Computed values

* Tl<sub>3</sub>Ce<sub>3</sub>TiS<sub>8</sub> (#166): r²SCAN+rVV10 E above hull 69 meV atom⁻¹, cohesive energy 4.90 eV per atom, DOS at the Fermi level 0.43 per eV per atom, band value of the electronic specific heat coefficient 15.0 mJ/(mol K²), ρ<sub>calc</sub> 5.30 g/cm³, spin-orbit-corrected formation energy per atom -1.559 eV per atom
* Sr<sub>3</sub>Ir<sub>2</sub>Ga<sub>3</sub> (#63): r²SCAN E above hull 21 meV atom⁻¹, cohesive energy 4.08 eV per atom, DOS at the Fermi level 0.62 per eV per atom, band value of the electronic specific heat coefficient 11.60 mJ/(mol K²), ρ<sub>calc</sub> 7.30 g/cm³, spin-orbit-corrected formation energy per atom -0.553 eV per atom
* Sc2TaMn5B2 (P4/mbm): r²SCAN E above hull 132 meV atom⁻¹, cohesive energy 4.71 eV per atom, DOS at the Fermi level 0.46 per eV per atom, band value of the electronic specific heat coefficient 10.9 mJ/(mol K²), ρ<sub>calc</sub> 7.22 g/cm³, spin-orbit-corrected formation energy per atom -0.257 eV per atom
* Ba3AgIn2 (Cmmm): r²SCAN E above hull 37 meV atom⁻¹, cohesive energy 2.73 eV per atom, DOS at the Fermi level 0.49 per eV per atom, band value of the electronic specific heat coefficient 6.96 mJ/(mol K²), ρ<sub>calc</sub> 5.65 g/cm³
* La<sub>2</sub>CoCu<sub>3</sub>As<sub>4</sub> (#115): r²SCAN E above hull 114 meV atom⁻¹, cohesive energy 4.28 eV per atom, DOS at the Fermi level 0.36 per eV per atom, band value of the electronic specific heat coefficient 8.4 mJ/(mol K²), ρ<sub>calc</sub> 7.58 g/cm³
* Ca<sub>2</sub>Ag<sub>3</sub>Al (#194): r²SCAN E above hull 0.0 meV atom⁻¹, cohesive energy 3.05 eV per atom, DOS at the Fermi level 0.41 per eV per atom, band value of the electronic specific heat coefficient 5.82 mJ/(mol K²), ρ<sub>calc</sub> 5.55 g/cm³
* V<sub>2</sub>W<sub>2</sub>Cr (#12): r²SCAN E above hull 63 meV atom⁻¹, cohesive energy 5.76 eV per atom, DOS at the Fermi level 0.56 per eV per atom, band value of the electronic specific heat coefficient 6.55 mJ/(mol K²), ρ<sub>calc</sub> 12.45 g/cm³, spin-orbit-corrected formation energy per atom 0.007 eV per atom
* BaSrPd (P3m1): r²SCAN+rVV10 E above hull 39 meV atom⁻¹, cohesive energy 3.26 eV per atom, DOS at the Fermi level 0.39 per eV per atom, band value of the electronic specific heat coefficient 2.73 mJ/(mol K²), ρ<sub>calc</sub> 4.37 g/cm³
* Ba<sub>6</sub>PdIn (#12): r²SCAN+rVV10 E above hull 108 meV atom⁻¹, cohesive energy 2.79 eV per atom, DOS at the Fermi level 0.83 per eV per atom, band value of the electronic specific heat coefficient 15.60 mJ/(mol K²), ρ<sub>calc</sub> 4.06 g/cm³
* LaYAl<sub>3</sub> (#63): r²SCAN E above hull 48 meV atom⁻¹, cohesive energy 4.25 eV per atom, DOS at the Fermi level 0.53 per eV per atom, band value of the electronic specific heat coefficient 6.25 mJ/(mol K²), ρ<sub>calc</sub> 3.99 g/cm³
* VRhPdZn (#99): r²SCAN E above hull 70 meV atom⁻¹, cohesive energy 4.37 eV per atom, DOS at the Fermi level 0.44 per eV per atom, band value of the electronic specific heat coefficient 4.20 mJ/(mol K²), ρ<sub>calc</sub> 9.77 g/cm³
* Hf<sub>2</sub>ZrCo<sub>2</sub>Pd<sub>2</sub>As<sub>4</sub> (#6): r²SCAN E above hull 44 meV atom⁻¹, cohesive energy 5.09 eV per atom, DOS at the Fermi level 0.33 per eV per atom, band value of the electronic specific heat coefficient 8.6 mJ/(mol K²), ρ<sub>calc</sub> 9.66 g/cm³, spin-orbit-corrected formation energy per atom -0.768 eV per atom
* Ba6Bi2AsSe (P21/c): r²SCAN+rVV10 E above hull 79 meV atom⁻¹, cohesive energy 3.79 eV per atom, DOS at the Fermi level 0.35 per eV per atom, band value of the electronic specific heat coefficient 8.3 mJ/(mol K²), ρ<sub>calc</sub> 5.29 g/cm³, spin-orbit-corrected formation energy per atom -1.366 eV per atom
* Cr<sub>2</sub>Rh<sub>5</sub>Ge (#55): r²SCAN E above hull 7 meV atom⁻¹, cohesive energy 5.05 eV per atom, DOS at the Fermi level 0.81 per eV per atom, band value of the electronic specific heat coefficient 15.36 mJ/(mol K²), ρ<sub>calc</sub> 10.52 g/cm³
* Ca<sub>2</sub>PtZn<sub>5</sub> (#63): r²SCAN E above hull 61 meV atom⁻¹, cohesive energy 2.58 eV per atom, DOS at the Fermi level 0.43 per eV per atom, band value of the electronic specific heat coefficient 8.16 mJ/(mol K²), ρ<sub>calc</sub> 6.53 g/cm³, spin-orbit-corrected formation energy per atom -0.422 eV per atom
* Ba<sub>2</sub>YPoO<sub>6</sub> (#148): r²SCAN E above hull 0.0 meV atom⁻¹, cohesive energy 5.34 eV per atom, DOS at the Fermi level 0.20 per eV per atom, band value of the electronic specific heat coefficient 4.6 mJ/(mol K²), ρ<sub>calc</sub> 6.81 g/cm³, spin-orbit-corrected formation energy per atom -2.528 eV per atom